DFT results

crystal, space group, functional, unit cell volume [Å³], number of formula units Z
trigonal scandium aluminum nitride (ScAl2N3), P-3m1, DFT (LDA), 128.4, 2